ZrHfSi2O8 [I-4m2, tetragonal]
functional: G0W0 with spin-orbit coupling
calculated Eg: 7.47 eV

Ta3Nb7 [C2/m], -0.5% biaxial strain in the (010) plane
functional: DFT (PBEsol)
calculated Eg: 0.00 eV